compound & symmetry & case & observed & functional & remark & result \\
\hline
ZnBe2S3 & Fdd2 & Al on Be's site, site 8a at 0 0 0.5 & - & r2SCAN with HSE06 band edges & further charges may be stable & (+/-) CTL above the VBM 3.91 eV; (+/-) CTL below the CBM 0.19 eV \\
BaLa & P4/nmm & - & - & r2SCAN & - & Im ε_inter at ħω = 3 eV 5.3; Im ε_inter at ħω = 5 eV 1.9 \\
Pd2In2Bi & P4/mbm & - & - & r2SCAN & - & elastic modulus c11 135 GPa; elastic modulus c12 95.8 GPa; elastic modulus c13 76.3 GPa; elastic modulus c33 141 GPa; elastic modulus c44 32.1 GPa; elastic modulus c66 20.7 GPa \\
ordered Li2Te0.5S0.5 & P4/mmm & - & - & r2SCAN & - & electron effective mass mn* (density of states) 0.50 m_e; effective DOS Nc (T = 300 K) 8.9e+18 cm^-3; E_CB2 − E_CB1 0.40 eV; hole eff. mass 0.76 m_e; density-of-states mass md* for holes 5.1 m_e; Nv at room temperature 2.9e+20 cm^-3 \\
ZrIrCu & Cmcm & at 10 GPa & - & r2SCAN+D3(BJ)-ATM+SOC & - & average volume per atom 15.5 Å^3/atom \\
Sb2O5 (antimony pentoxide) & Fdd2 & +2% biaxial strain in the (001) plane, other dimensions held & - & PBEsol & - & lowest optical phonon frequency at Γ (imaginary shown as negative) 84.67 cm^-1 \\
bilayer with ZrNCl on top of HfNBr & - & - & - & r2SCAN+rVV10 with HSE06 band edges & - & CBO (ZrNCl − HfNBr) -0.514 eV \\
PtIn2Bi2Se2 & C2/m & - & - & r2SCAN+rVV10 & - & occupied Bi 6s band center relative to the Fermi level -10.86 eV; occupation n_6p per Bi atom 2.9; occupied Bi 6p band center relative to the Fermi level -2.80 eV; occupation n_4p per Se atom 4.5; occupied Se 4p band center relative to the Fermi level -3.13 eV \\
ZrCl4 (zirconium tetrachloride) & Pca21 & - & ZrCl4 (P2/c): cohesive energy = 4.28 eV per atom (heats of formation), density = 2.8 g/cm³ (specific gravity) & r2SCAN+rVV10 & - & energy above the ground-state hull 0.0 meV per atom; energy of cohesion 4.41 eV per atom; density 2.85 g/cm^3 \\
CsCeSnS4 & P21/m & - & - & r2SCAN+rVV10 & - & average atomic basin volume of cesium from Bader analysis 38.6 Å³; average atomic basin volume of cerium from Bader analysis 20.8 Å³; average atomic basin volume of tin from Bader analysis 17.1 Å³; average atomic basin volume of sulfur from Bader analysis 33.1 Å³ \\
Sn₂BeMgAs₄ & I4̄, No. 82 & samarium-for-magnesium substitution, in the growth regime where the defect forms most readily & - & r2SCAN+rVV10 with HSE06 band edges & - & formation energy ΔEf with the Fermi level at the center of the bandgap 2.21 eV \\
Cs2SrPa2O7 & I4/mmm & - & - & r2SCAN & - & average volume per atom 19.3 Å^3/atom \\
Fr2NpI6 & Fm-3m & - & - & r2SCAN+rVV10 & - & energy above the ground-state hull 0.0 meV per atom; density 5.76 g/cm^3; formation enthalpy with spin-orbit coupling -1.479 eV per atom \\
V2Mo3 & R-3m & - & - & r2SCAN & - & minimum Mo–Mo interatomic distance 2.65 Å; dNN(V–Mo) 2.65 Å \\
chalcopyrite CuInSe2 & I-42d & - & a = 5.76 Å & rVV10 & - & unit-cell edge length a 5.903 Å; cell length c 11.890 Å \\
PtCu2Au8 & C2/m & - & - & r2SCAN & - & worst-axis ρ0λ 10.6 ×10⁻¹⁶ Ω m² \\
Zn2Hg3Se2Te3 & Cm & - & - & M06-SX & doubtful: it includes the strain energy of another functional's geometry & Zn5Se2Te3–Hg5Se2Te3 mixing energy (Imm2 endmembers as reference) 2.711 meV per atom \\
Cs3La2TbS6 & C2/m & - & - & r2SCAN+rVV10 & - & hole effective mass along [100] 1.2 m_e; hole eff. mass (b direction) 1.2 m_e; hole effective mass mh* normal to the (001) plane 3.2 m_e \\
4H-silicon carbide & - & (C_i + S_C) complex & - & r2SCAN & S_C–C_i(0) has rearranged away from the named sites & (+/0) CTL above the VBM 0.77 eV \\
Ca2RhAg & P4/mmm & - & - & r2SCAN & - & L* 82; redness (a*) 1; b* 4; C* value in CIELAB color space 4 \\
MgV2O6 (magnesium metavanadate) & C2/c & - & - & r2SCAN & - & clamped-ion dielectric permittivity ε(∞) 3.67; vibrational part of the static dielectric constant 4.62; refractive index (RI) 1.91; birefringence δ 0.265; sub-gap reflectivity R 0.099; electronic dipole polarizability 13.6 Å³ per formula unit \\
Cm AlGa3N4(010) [wurtzite (11-20)]/Cmc21 Gd3GaO6(110) junction & - & - & - & r2SCAN+rVV10 & - & work per unit area to separate the interface into two free surfaces 1.66 J/m²; shortest distance across the interface 1.82 Å; interface dipole 1.60 eV \\
Nb6RuAl & Pm-3 & - & - & r2SCAN & - & Drude plasma frequency 3.52 eV; r.m.s. Fermi speed 3.35 ×10⁵ m/s; figure of merit ρ0λ 14.2 ×10⁻¹⁶ Ω m² \\
Ta4Ir5Zn & P4/mmm & neutral Ir-on-Ta antisite (site 2 of 2), 40-atom cell & - & r2SCAN+SOC & - & D(E) averaged from about 0.4 eV below to about 0.4 eV above EF 0.658 states/eV per atom \\